DFT results

Mo2IrNiCu2Al2 (No. 115) / r2SCAN meta-GGA / volume of the conventional unit cell (8 atoms): 107.6 Å³ / volume per atom: 13.45 Å³
Ag2Cu2PCl (No. 99) / r2SCAN meta-GGA (remark: doubtful: it relaxed to a cell whose proportions differ from the given one's by over 8%) / volume of the conventional unit cell: 110.4 Å³ / number of atoms in the cell: 6 / volume per atom: 18.40 Å³
CaGa2Si2 (P4mm) / DFT (PBEsol) / volume of the conventional unit cell (5 atoms): 117.4 Å³
ZrVW (No. 74) / PET-OMAD-S (machine-learned potential) / volume of the conventional unit cell (Z = 4): 204.4 Å³
K2HgSe2 (No. 139) / r²SCAN+rVV10 / volume of the conventional unit cell (Z = 2): 367.4 Å³
rutile RuO2 / DFT (PBEsol) / volume of the conventional unit cell (Z = 2): 61.68 Å³
LaAuSb (No. 156) / DFT (PBEsol) / volume of the conventional unit cell: 78.16 Å³ / number of formula units Z: 1
BaSrHfS4 (No. 107) / rev-vdW-DF2 / volume of the conventional unit cell (14 atoms): 374.0 Å³ / volume per atom: 26.72 Å³
OsGa3 (P42/mnm) / DFT (PBEsol) / volume of the conventional unit cell: 282.6 Å³ / number of formula units Z: 4
TiAuZnAl (No. 47) / DFT (PBEsol) / volume of the conventional unit cell: 61.37 Å³ / number of formula units Z: 1
AlSiTe3 (No. 148) / rev-vdW-DF2 / volume of the conventional unit cell (hexagonal axes, Z = 6): 866.7 Å³
Sr3Zn2O5 (No. 5) / r2SCAN meta-GGA / volume of the conventional unit cell: 925.8 Å³ / number of formula units Z: 6
GaAlBAs3 (No. 44) / r2SCAN meta-GGA / volume of the conventional unit cell (Z = 2): 235.5 Å³
Ti2RhNiSb2 (R3m) / PET-OMat-S (machine-learned potential) / volume of the conventional unit cell (hexagonal axes, 18 atoms): 332.5 Å³
ZrNiGe2 (Pmn21) / DFT-LDA / volume of the conventional unit cell (8 atoms): 123.0 Å³ / volume per atom: 15.37 Å³
Mg7CdZn2S6Se4 (P1) / DFT (PBEsol) / volume of the conventional unit cell: 466.5 Å³ / number of formula units Z: 1
B2Al6N4Sb3As (No. 8) / DFT (PBEsol) / volume of the conventional unit cell: 547.9 Å³ / number of formula units Z: 2
V3Nb2Al (No. 123) / r2SCAN meta-GGA / volume of the conventional unit cell: 91.60 Å³ / number of formula units Z: 1
ScInSi2O7 (No. 5) / PW91 / volume of the conventional unit cell (Z = 2): 266.4 Å³
BaAl2TiO6 (No. 148) / MACE-MPA-0+D3(BJ) (machine-learned potential) / volume of the conventional unit cell (hexagonal axes, Z = 3): 410.6 Å³ / volume per atom: 13.69 Å³
Zn5SSe3Te (No. 160) / DFT (PBEsol) / volume of the conventional unit cell (hexagonal axes): 683.0 Å³ / number of formula units Z: 3 / volume per atom: 22.77 Å³
Ba4As2O (No. 39) / r²SCANh / volume of the conventional unit cell (Z = 4): 925.7 Å³
C12H17N3O2S (No. 7) / r²SCAN+rVV10 / volume of the conventional unit cell: 655.9 Å³ / number of atoms in the cell: 70 / volume per atom: 9.370 Å³
Cu6BiAsTe8 (No. 38) / DFT (PBEsol) / volume of the conventional unit cell: 860.7 Å³ / number of atoms in the cell: 32
ZrNb3Ta2Au4 (No. 38) / DFT (PBEsol) / volume of the conventional unit cell: 352.7 Å³ / number of formula units Z: 2 / volume per atom: 17.64 Å³
Pb2HfZrO6 (I4/m) / DFT (PBEsol) / volume of the conventional unit cell: 276.0 Å³ / number of formula units Z: 2 / volume per atom: 13.80 Å³
Pb2SnTiS6 (No. 25) / DFT (PBE) / volume of the conventional unit cell (Z = 1): 265.8 Å³
MoPd (No. 51) / r2SCAN meta-GGA / volume of the conventional unit cell (4 atoms): 60.09 Å³
YPd2In (No. 139) / r2SCAN meta-GGA / volume of the conventional unit cell: 308.2 Å³ / number of formula units Z: 4
omega-Zr (P6/mmm) / SCAN+rVV10 / volume of the conventional unit cell (3 atoms): 68.52 Å³ / volume per atom: 22.84 Å³
InAl2N2As (No. 44) / DFT (PBEsol) / volume of the conventional unit cell (12 atoms): 182.9 Å³
Mg13Ag12Al4Ge16 (No. 217) / DFT (PBEsol) / volume of the conventional unit cell: 1847 Å³ / number of formula units Z: 2 / volume per atom: 20.52 Å³